Simulation summary

Compound; Symmetry; System; Method; E_form [eV/atom]
CaIrPtSiGe; #11; (2+2) SL; SevenNet-0 (machine-learned potential); -0.86
Nd5Mn2O12; #12; -; r2SCAN+U; -3.09